Simulation summary

Q: What does DFT (LDA) give for CdMgSe₂ [Pmc2₁]?
A: The lowest zone-center optical phonon frequency (negative if imaginary) is 32.53 1/cm.

Q: What does DFT (LDA) give for CuGeBi [F-43m]?
A: The lowest zone-center optical phonon frequency (negative if imaginary) is 84.72 1/cm.

Task: estimate the hybrid DFT (HSE06) result for Cd₂Mg₃ZnO₆ [P1].
Answer: lowest zone-center optical phonon frequency (negative if imaginary) 80.44 1/cm

Task: estimate the DFT (r2SCAN) result for SrMg₂Sn₂ [I4/mmm] (+2.4% uniaxial strain along [110], other dimensions held).
Answer: lowest zone-center optical phonon frequency (negative if imaginary) 43.99 1/cm

Task: estimate the DFT (PBEsol) result for Mg₂ZnAs₂ [P3m1] (-2.25% biaxial strain in the (0001) plane).
Answer: lowest zone-center optical phonon frequency (negative if imaginary) 95.68 1/cm, mean κ_lat (T = 300 K) 2.304 W/(m·K), phonon thermal conductivity perpendicular to the c-axis at 300 K 2.673 W/(m·K), lattice thermal conductivity parallel to c (300 K) 1.565 W/(m·K) and κ_l,avg (300 K, no isotope scattering) 2.331 W/(m·K)

Q: What does PET-OMat-S (machine-learned potential) give for Nb₃VSn₂ [Amm2]?
A: The lowest zone-center optical phonon frequency (negative if imaginary) is 93.88 1/cm.

Task: estimate the DFT (PBEsol) result for rock-salt InP [Fm-3m] (-1.5% uniaxial strain along [111]).
Answer: lowest zone-center optical phonon frequency (negative if imaginary) 173.9 1/cm

Q: What does hybrid DFT (HSE06) give for Sc₂GeSe [R-3m]?
A: The lowest zone-center optical phonon frequency (negative if imaginary) is 143.1 1/cm.

Task: estimate the HSE03 result for Co₂NiAl [P4/mmm] (-1% uniaxial strain along [110]).
Answer: lowest zone-center optical phonon frequency (negative if imaginary) 173.6 1/cm

Task: estimate the hybrid DFT (HSE06) result for LaInSe₂ [R3m] (on the lattice of YInSe2).
Answer: lowest zone-center optical phonon frequency (negative if imaginary) 51.62 1/cm

Q: What does DFT (r2SCAN) give for In3AlN3As [Pmm2]?
A: The lowest zone-center optical phonon frequency (negative if imaginary) is 67.98 1/cm.

Task: estimate the PET-OMat-S (machine-learned potential) result for Sc2Fe2Zn [Immm].
Answer: lowest zone-center optical phonon frequency (negative if imaginary) 127.8 1/cm

Task: estimate the SevenNet-0 (machine-learned potential) result for La₂NiCu [P2₁/m] (remark: doubtful: it relaxed to a cell whose proportions differ from the given one's by over 8%).
Answer: lowest zone-center optical phonon frequency (negative if imaginary) 38.71 1/cm

Task: estimate the DFT (PBEsol) result for Nb₄CN₂ [I-4m2].
Answer: lowest zone-center optical phonon frequency (negative if imaginary) 149.9 1/cm, ρ_ph(300 K) in the ab plane 35.82 μΩ cm, c-axis electron-phonon resistivity at 300 K 41.09 μΩ cm, λ_e-ph 0.714 and average distance an electron travels between collisions at 300 K 3.181 nm

Task: estimate the PET-OMat-S (machine-learned potential) result for MgBe2P2 [P-3m1] (on the lattice of MgBe2As2).
Answer: lowest zone-center optical phonon frequency (negative if imaginary) 130.3 1/cm

Task: estimate the hybrid DFT (HSE06) result for Rh₂PdZn₃ [P4/mmm] (at 12 GPa).
Answer: lowest zone-center optical phonon frequency (negative if imaginary) 116.0 1/cm